r²SCAN gives Y5Cu2In (I4/mcm) an In NQCC (absolute value) of 90.9 MHz and a highest-frequency In NQR line of 15.1 MHz.

r2SCAN+rVV10 gives Ca3SnBr8 (R-3m) a hull distance of 11 meV/atom, an atomization energy per atom of 3.75 eV per atom, a theoretical density of 3.72 g/cc and an E_form (SOC) of -1.915 eV per atom.